Task: estimate the r2SCAN+rVV10 result for P4/nmm BiOBr(001) on a Fd-3m Ge(100) substrate.
Answer: interface separation energy 0.357 J/m^2, shortest interatomic distance across the interface 2.94 angstrom and dipole-induced potential shift at the interface 0.0970 eV

Task: estimate the DFT-r2SCAN result for the zinc manganese scandium sulfide ZnMnScS4 in Imma.
Answer: S 3p-band center vs. E_F (occupied states) -3.18 eV

Q: What does r2SCAN+rVV10 and r2SCAN give for chalcopyrite GaSb0.5As0.5?
A: The highest thickness-shear piezoelectric coupling K² is 0.8 %, the largest effective transverse piezoelectric coefficient of a clamped film is 0.23 C/m² and the maximum thin-film energy harvesting figure of merit is 0.4 GPa.

Task: estimate the DFT-r2SCAN result for KZnBr3·2H2O in P2_1/c.
Answer: volume per atom 19 Å³ per atom

Q: What does MACE-MPA-0 (machine-learned potential) give for the calcium iridium oxide Ca2IrO4 in I4/mmm (remark: without LO-TO splitting)?
A: The top zone-centre optical mode is 780 cm^-1.

Task: estimate the DFT-r2SCAN result for MgAlSiBAs4 in I-4 (temperature: 300).
Answer: largest eigenvalue of κ_lat (r2SCAN, phonon BTE, T = 300 K) 37.30 W/m-K, average lattice thermal conductivity κ_L at 300 K without isotope scattering (Boltzmann transport equation, r2SCAN) 36.27 W/m-K, four-phonon contribution to the total scattering rate of heat-carrying phonons at 300 K (BTE, r2SCAN) 7.0 %, MFP below which phonons contribute 50% of κ_lat at 300 K (r²SCAN, BTE) 299.0 nm, lattice thermal conductivity along the a axis at 300 K from the Boltzmann transport equation with r2SCAN 37.30 W/m-K and r2SCAN lattice thermal conductivity κ_L in the b direction at 300 K from the phonon Boltzmann equation 37.30 W/m-K

Task: estimate the DFT-r2SCAN result for the Mg-Ni compound Mg5Ni in P4/mmm.
Answer: E_form 0.0 eV/atom

Q: What does r2SCAN+rVV10 shifted to the HSE06 gap give for Gd6IrCl10 in P-1?
A: The RI at 589 nm (vibration direction 42° from b) is 2.17, the 589 nm refractive index for polarization 48° off the c-axis is 2.24 and the refractive index at 589 nm in a direction 32° from the a axis is 2.48.

Q: What does DFT-HSE06 give for C13H18Cl2FeN4O in P1?
A: The calculated minimum direct band gap is 3.08 eV.

Q: What does DFT-r2SCAN give for the potassium copper mercury fluoride K3Cu2HgF9 in P-3m1?
A: The volume per atom is 15 Å³ per atom.

Task: estimate the DFT-r2SCAN result for the lanthanum gallium silicide La2GaSi in P2_1/m.
Answer: ⟨V_Bader⟩(La) 26.2 Å³, ⟨V_Bader⟩(Ga) 26.9 Å³ and ⟨V_Bader⟩(Si) 28.9 Å³

Q: What does r2SCAN+rVV10 give for R-3m SnSb2Te4(0001) on a C2/m HgCdO2(010) substrate?
A: The interface separation energy is 0.40 J/m^2, the shortest interatomic distance across the interface is 3.02 angstrom and the dipole-induced potential shift at the interface is -0.16 eV.

Q: What does DFT-r2SCAN give for the Sc-Zn-Ga compound ScZnGa2 in Cmcm?
A: The absorption cross section per particle volume (C_abs/V) for a small sphere immersed in water, 400 to 700 nm is 10 μm²/μm³ and the absorption cross section per particle volume (C_abs/V) for a small sphere immersed in water, 700 to 1350 nm is 4.4 μm²/μm³.

Q: What does r2SCAN+rVV10 with HSE06 band edges give for Cd on In's site in CdIn2GeAs4 in I-42m?
A: The acceptor ionization energy (0/-1) is 0.02 eV and the (0/-1) acceptor level below the conduction band is 0.45 eV.

Task: estimate the GW (G0W0 from r2SCAN) result for rock-salt caesium fluoride.
Answer: calculated minimum direct band gap 9.45 eV, renormalisation factor Z at the valence-band maximum 0.79, Z(CBM) 0.89, bandgap calculated with spin–orbit coupling (SOC) 9.04 eV and calculated smallest same-k valence-to-conduction gap with SOC 9.41 eV
In experiments on it, the band gap is 10.0 eV.

Task: estimate the DFT-PBEsol result for Hg2SeTe in Pmn21.
Answer: volume per atom 32 Å³ per atom